DFT results

| Crystal | Symmetry | Functional | Result |
|---|---|---|---|
| orthorhombic Au₆PtPd₅ | Immm | r²SCAN | mean Pd Bader volume 15.0 Å³; mean Pt Bader volume 17.1 Å³; mean Au Bader volume 17.0 Å³ |
| tetragonal Pd₂TmSi₂ | I4/mmm | r²SCAN | mean Tm Bader volume 15.3 Å³; mean Pd Bader volume 18.6 Å³; mean Si Bader volume 15.4 Å³ |
| monoclinic PtNi₈As₂ | Cm | r²SCAN | mean Ni Bader volume 10.7 Å³; mean Pt Bader volume 17.7 Å³; mean As Bader volume 14.0 Å³ |
| hexagonal FeY₆Se₂ | P6̄2m | r²SCAN | mean Y Bader volume 20.9 Å³; mean Fe Bader volume 34.8 Å³; mean Se Bader volume 32.5 Å³ |
| Mo2Ni6Cu | P42/mnm | r²SCAN | mean Mo Bader volume 13.0 Å³; mean Ni Bader volume 11.2 Å³; mean Cu Bader volume 10.9 Å³ |
| triclinic C₁₇H₃₈N₄O₃ | P1 | r2SCAN+rVV10 | mean C Bader volume 7.6 Å³; mean H Bader volume 6.4 Å³; mean O Bader volume 16.4 Å³; mean N Bader volume 10.2 Å³ |
| orthorhombic Ni₃Zr₂Si₄ | Cmce | r²SCAN | mean Zr Bader volume 13.3 Å³; mean Ni Bader volume 12.8 Å³; mean Si Bader volume 14.1 Å³ |
| trigonal CoAs₂O₆ | P3̄1m | r2SCAN+U | mean Co Bader volume 9.5 Å³; mean As Bader volume 5.8 Å³; mean O Bader volume 11.4 Å³ |
| FeTaO4 | C2/m | r2SCAN+U | mean Fe Bader volume 7.8 Å³; mean Ta Bader volume 9.5 Å³; mean O Bader volume 14.5 Å³ |
| monoclinic RuY₃I₃ | P2₁/m | r2SCAN+rVV10 | mean Y Bader volume 17.5 Å³; mean Ru Bader volume 32.8 Å³; mean I Bader volume 45.1 Å³ |
| triclinic C₄H₁₈N₂O₉P₂ | P1̄ | r2SCAN+rVV10 | mean C Bader volume 7.7 Å³; mean H Bader volume 4.0 Å³; mean P Bader volume 2.9 Å³; mean O Bader volume 16.6 Å³; mean N Bader volume 12.7 Å³ |
| rhombohedral AlZn₂RhY₄ | R3̄m | r²SCAN | mean Y Bader volume 16.7 Å³; mean Rh Bader volume 31.3 Å³; mean Zn Bader volume 24.8 Å³; mean Al Bader volume 28.8 Å³ |
| trigonal TaHfC | P3m1 | r²SCAN | mean Hf Bader volume 14.2 Å³; mean Ta Bader volume 18.2 Å³; mean C Bader volume 12.3 Å³ |
| tetragonal FeMoV₄ | P4/mmm | r²SCAN | mean V Bader volume 11.8 Å³; mean Mo Bader volume 17.6 Å³; mean Fe Bader volume 15.2 Å³ |
| rhombohedral ZnK₄P₂ | R3̄m | r2SCAN+rVV10 | mean K Bader volume 25.4 Å³; mean Zn Bader volume 27.6 Å³; mean P Bader volume 50.0 Å³ |
| tetragonal RhNi₄Y₂Ge₃ | P4̄m2 | r²SCAN | mean Y Bader volume 14.8 Å³; mean Ni Bader volume 14.2 Å³; mean Rh Bader volume 18.5 Å³; mean Ge Bader volume 17.4 Å³ |
| monoclinic GaBa₆I₅ | C2/m | r2SCAN+rVV10 | mean Ba Bader volume 32.4 Å³; mean Ga Bader volume 55.4 Å³; mean I Bader volume 52.6 Å³ |
| Mg3Pd2PtZn3 | P-62m | r²SCAN | mean Mg Bader volume 5.7 Å³; mean Pd Bader volume 22.4 Å³; mean Pt Bader volume 28.3 Å³; mean Zn Bader volume 16.6 Å³ |
| rhombohedral BiY₃Tl₄Te₈ | R3̄m | r2SCAN+rVV10 | mean Tl Bader volume 32.0 Å³; mean Y Bader volume 16.7 Å³; mean Bi Bader volume 26.2 Å³; mean Te Bader volume 43.2 Å³ |
| monoclinic Zn₂Pt₈Si | C2/m | r²SCAN | mean Pt Bader volume 17.7 Å³; mean Zn Bader volume 9.7 Å³; mean Si Bader volume 6.5 Å³ |
| orthorhombic RuVSc | Cmcm | r²SCAN | mean Sc Bader volume 10.3 Å³; mean V Bader volume 13.9 Å³; mean Ru Bader volume 23.2 Å³ |
| triclinic PdClF₃ | P1 | r2SCAN+rVV10 | mean Pd Bader volume 12.5 Å³; mean Cl Bader volume 28.4 Å³; mean F Bader volume 14.0 Å³ |
| monoclinic Ag₃AsO₄ | C2/c | r²SCAN | mean Ag Bader volume 18.7 Å³; mean As Bader volume 7.7 Å³; mean O Bader volume 13.4 Å³ |
| Hf6Zn6O | Fd-3m | r²SCAN | mean Hf Bader volume 17.1 Å³; mean Zn Bader volume 16.0 Å³; mean O Bader volume 10.6 Å³ |